First-principles data

Calculations on electrons in the conduction band of Ga3Ge2O14Sr3Ta (P321, no. 150) with r2SCAN with spin–orbit coupling yield a thermoelectric power (TEP) at 900 K with doping of 1e+18 per cubic centimetre of -544 μV K⁻¹, a thermoelectric power (TEP) at 900 K with doping of 1e+19 per cubic centimetre of -347 μV K⁻¹, a thermoelectric power (TEP) at 900 K with doping of 1e+20 per cubic centimetre of -165 μV K⁻¹ and a thermoelectric power (TEP) at 900 K with doping of 1e+21 per cubic centimetre of -38 μV K⁻¹.
Calculations on La7Y (Fm-3m, no. 225) with r2SCAN yield a reflectance at 450 nm of 71 %, a reflectance at 550 nm of 73 %, a reflectance at 633 nm of 69 % and a reflectance at 650 nm of 69 %.
With r2SCAN+rVV10, we obtain for Cs2NaCaBr5 (Cmc21) an E_f of -2.1 eV atom⁻¹.
With r2SCAN, we obtain for Ge2LaMgSc (I-4m2, no. 119) an imaginary part of the interband dielectric function at 0.5 eV of 49, an imaginary part of the interband dielectric function at 0.75 eV of 40, an imaginary part of the interband dielectric function at 1 eV of 19, an imaginary part of the interband dielectric function at 1.25 eV of 17, an imaginary part of the interband dielectric function at 1.5 eV of 15 and an imaginary part of the interband dielectric function at 2 eV of 16.
With r2SCAN, we obtain for AlCu6Si (Pmm2, no. 25) a ħω_p (intraband, unscreened) of 7.28 eV, a lowest of the three principal unscreened plasma energies of 6.55 eV, a ħω of the lowest plasmon of 17.35 eV, a plasmonic figure of merit −ε′/ε″ at 633 nm of 1.8, a solar absorptance of an opaque sample of 27 % and a T_vis of a 10 nm film of 52 %.
With HSE06, we obtain for CdF6HgRb2 (Fm-3m, no. 225) a computed band gap of 3.6 eV.
Calculations on AsS6Sb3 (Cmc21, no. 36) with r2SCAN yield a powder d_eff of 35.5 pm/V, a largest nonlinear optical coefficient d with fundamental and second harmonic polarised in the same direction of 44.5 pm/V and a Miller δ of 0.091 pm/V.
With r2SCAN, we obtain for Ga5InZn2 (Immm, no. 71) an energy width ΔE of the hyperbolic window of 0.00 eV and an average interband ε₂ between 800 and 2500 nm of 104.
With SG4, we obtain for Ga2S2Se2Sr (Cccm, no. 66) an atomic volume of 25 A^3/atom.
With r2SCAN, we obtain for AlCo4CuSe8 (F-43m, no. 216) a peak electromechanical coupling k² of the shear thickness mode of 0.1 %, a maximum effective transverse piezoelectric coefficient e31,f of 0.08 C/m² and a max. energy harvesting FoM of 0.05 GPa.
With r2SCAN, we obtain for CInTa2 (P63/mmc, no. 194) a product of resistivity and electron mean free path along the least favourable axis of 26.4 ×10⁻¹⁶ Ω m².
Calculations on a film of K2S(110) on CaCN2(01-12) with r2SCAN+rVV10 yield a work per unit area to separate the interface into two free surfaces of 0.68 J/m², a shortest interatomic distance across the interface of 2.73 Å and an interface dipole (ID) of -0.62 eV.
Calculations on Cl6K2Th (P-62m, no. 189) with HSE06 yield a computed min. direct gap of 5.33 eV.
Calculations on AsPRu3 (P-3m1, no. 164) (2 + 2 superlattice) with PBEsol yield an E_f of -0.3 eV atom⁻¹.
With r2SCAN+rVV10 with HSE06 band edges, we obtain for an Ir(111) contact on CuSbS2(001) (remark: this method failed a lab check: a barrier's change between two metals on one substrate) an n-type Schottky barrier of 0.613 eV and a p-type Schottky barrier of 1.03 eV.
Calculations on Al2Pt2Zn (P-3m1, no. 164) with r2SCAN yield a ħω_p (intraband, unscreened) of 6.61 eV, a lowest of the three principal unscreened plasma energies of 5.48 eV, a ħω of the lowest plasmon of 17.42 eV, a plasmonic figure of merit −ε′/ε″ at 633 nm of 0.15, a solar absorptance of an opaque sample of 38 % and a T_vis of a 10 nm film of 33 %.
Calculations on Al2FeRh (I4/mmm, no. 139) (double counting: fixed, bands: r2scan, kelvin: 600) with r2SCAN+DMFT at 600 K with a fixed double counting, paramagnetic yield a charge gap of the paramagnetic DMFT solution of 0.0 eV, a largest long-lived local moment of the paramagnet along a single axis from dynamical mean-field theory of 0.60 Bohr magnetons and a maximum DMFT instantaneous local moment √⟨m_z²⟩ of 1.67 Bohr magnetons.
Calculations on telluronevskite (Bi3Se2Te) with r2SCAN+rVV10 yield a stiffness matrix element C11 of 79.3 GPa, a stiffness matrix element C12 of 23.5 GPa, a stiffness matrix element C13 of 23.4 GPa, a stiffness matrix element C33 of 33.3 GPa, a stiffness matrix element C44 of 21.2 GPa and a stiffness matrix element C14 of 11.6 GPa.
Calculations on AlS5Sr2Y (Cmc21, no. 36) with r2SCAN yield a maximum e33 over all directions of 0.13 C/m², a longitudinal piezoelectric d constant maximised over direction of 2.7 pC/N, a highest shear-mode piezoelectric charge coefficient of 6.6 pC/N, a hydrostatic d coefficient magnitude of 2.0 pC/N, a maximum longitudinal piezoelectric voltage coefficient of 25.2 mV m/N and a highest thickness coupling coefficient k_t² of 0.2 %.
Calculations on amorphous SiO2/largely crystalline HfO2 with a mixed oxide layer of 75% Y and 25% Nb with r2SCAN (remark: a learned potential made the glass) yield a threshold voltage shift of -0.374 V, an added thickness of 2.733 Å and a relative energy per cation (crystalline oxide = 0) of -0.102 eV.
Calculations on BIrMgRh2 (P4/mmm, no. 123) with r2SCAN yield a ħω_p (intraband, unscreened) of 4.63 eV, a ħω of the lowest plasmon of 16.18 eV, a solar absorptance of an opaque sample of 43 %, a T_vis of a 10 nm film of 16 %, an energy width ΔE of the hyperbolic window of 0.00 eV and an average interband ε₂ between 800 and 2500 nm of 22.
With r2SCAN+rVV10, we obtain for BiFrTe2 (R-3m, no. 166) an electric field gradient Vzz at Fr of -26.1 ×10²¹ V/m², an EFG asymmetry parameter η at the Fr site of 0.00, an electric field gradient Vzz at Bi of 1.48 ×10²¹ V/m², an EFG asymmetry parameter η at the Bi site of 0.00, an absolute value of the nuclear quadrupole coupling constant of bismuth of 15.1 MHz and a highest Bi NQR frequency of 2.52 MHz.
Calculations on BaO6PbZr2 (Pmm2, no. 25) with r2SCAN (remark: doubtful) yield a hole effective mass (harmonic mean over directions) of 1.745 m0.
Calculations on Mg2ScCr3S8 (R-3m) with HSE06 yield a computed min. direct gap of 2.89 eV.
Calculations on Se4SiZn2 (I-42m, no. 121) with r2SCAN yield a Bader partial charge averaged over Zn sites of 0.83 e, a Bader partial charge averaged over Si sites of 2.22 e and a Bader partial charge averaged over Se sites of -0.97 e.
With a dielectric-dependent hybrid with spin–orbit coupling, we obtain for the SrTiO3/AgSbO3 interface, pseudomorphic on SrTiO3(001) a VBO (SrTiO3 − AgSbO3) of -0.339 eV, a computed band gap of SrTiO3 of 3.447 eV and a computed band gap of AgSbO3 of 0.999 eV.
With PBEsol, we obtain for C3Cr2Hf2 (R3m, no. 160) (+2% biaxial strain in the (10-10) plane, other dimensions held) (remark: doubtful: the average over energy may be far from the value at the Fermi level itself, and can even change the other way) a density of electronic states g(E) within roughly 0.2 eV on either side of the Fermi level of 0.331 states/eV per atom.
Calculations on O6RuSrTe (P312, no. 149) (at 5 GPa) with vdW-DF2 yield an atomic volume of 14 A^3/atom.
With r2SCAN+rVV10, we obtain for IrLa5Sb2 (Pnma, no. 62) a La 5d electron count per atom (filled states) of 2.2, a centroid of the occupied La 5d PDOS (EF = 0) of -2.04 eV, a La 4f electron count per atom (filled states) of 0.2, a centroid of the occupied La 4f PDOS (EF = 0) of -1.85 eV, an Ir 5d electron count per atom (filled states) of 7.9 and a centroid of the occupied Ir 5d PDOS (EF = 0) of -2.88 eV.
Calculations on AgCu3F12Li4 (Im-3, no. 204) with r2SCAN+U yield an electric field gradient Vzz at F of 10.3 ×10²¹ V/m² and an EFG asymmetry parameter η at the F site of 0.07.
Calculations on Hg4Pb3S4Sn (P3m1, no. 156) with HSE06 yield a computed lowest direct band-gap energy E_dir of 0.456 eV.
Calculations on Ti6CN5 (P-31m) with LDA yield a density of electronic states g(E) within roughly 0.4 eV on either side of the Fermi level of 0.346 states/eV per atom.